{"formula": "Mg2Cd3ZnS6", "sg": "#10", "xc": "r2SCAN+D3(BJ)", "remark": "doubtful: it includes the strain energy of another functional's geometry", "formation energy [eV/atom]": -1.1}
{"formula": "Zn2GeSiN4", "sg": "#82", "xc": "r2SCAN", "gap slope with pressure [meV/GPa]": 35.5, "computed gap slope with log volume [eV]": -7.18, "computed least direct gap slope with log volume [eV]": -6.54, "hydrostatic bulk modulus [GPa]": 202}
{"formula": "SrAl2TiO6", "sg": "R-3", "xc": "rigid-ion Morse (force field)", "volume [Å³/atom]": 13}
{"formula": "MgCd2Hg2S5", "sg": "#44", "xc": "r2SCAN", "volume [Å³/atom]": 25}